Task: estimate the r2SCAN+rVV10 result for tetragonal CuGaI$_{4}$ (space group No. 82).
Answer: gap slope with pressure -143 meV/GPa, computed gap slope with log volume 2.01 eV, computed least direct gap slope with log volume 0.83 eV and hydrostatic bulk modulus 14.0 GPa

Q: What does r²SCAN give for CsZn2HP2O8 (space group Cmce, No. 64)?
A: The gap slope with pressure is 65.1 meV/GPa, the computed gap slope with log volume is -2.74 eV, the computed least direct gap slope with log volume is -2.74 eV and the hydrostatic bulk modulus is 42.1 GPa.

Task: estimate the r²SCAN result for monoclinic BaAg$_{2}$TiF$_{8}$ (space group No. 10).
Answer: gap slope with pressure -102 meV/GPa, computed gap slope with log volume 3.46 eV, computed least direct gap slope with log volume 2.07 eV and hydrostatic bulk modulus 34.0 GPa

Q: What does r²SCAN give for orthorhombic ZnGeN$_{2}$?
A: The gap slope with pressure is 32.6 meV/GPa, the computed gap slope with log volume is -6.06 eV, the computed least direct gap slope with log volume is -6.06 eV and the hydrostatic bulk modulus is 186 GPa.

Task: estimate the r2SCAN+rVV10 result for cubic Bi$_{5}$CuS$_{8}$ (space group No. 216).
Answer: gap slope with pressure -12.7 meV/GPa, computed gap slope with log volume 0.79 eV, computed least direct gap slope with log volume 0.43 eV and hydrostatic bulk modulus 62.3 GPa

Q: What does r2SCAN+rVV10 give for Sr2AsH (space group P21/c)?
A: The gap slope with pressure is -23.3 meV/GPa, the computed gap slope with log volume is 0.85 eV, the computed least direct gap slope with log volume is 1.57 eV and the hydrostatic bulk modulus is 36.3 GPa.

Q: What does r²SCAN give for orthorhombic Ca$_{2}$TaN$_{3}$ (space group No. 36)?
A: The gap slope with pressure is -13.7 meV/GPa, the computed gap slope with log volume is 1.64 eV, the computed least direct gap slope with log volume is 1.92 eV and the hydrostatic bulk modulus is 120 GPa.

Task: estimate the r2SCAN+U result for CsV4Se8O24Cl (space group I4).
Answer: gap slope with pressure -47.0 meV/GPa, computed gap slope with log volume 1.03 eV, computed least direct gap slope with log volume 1.03 eV, log moment slope with log volume 0.15 and hydrostatic bulk modulus 21.9 GPa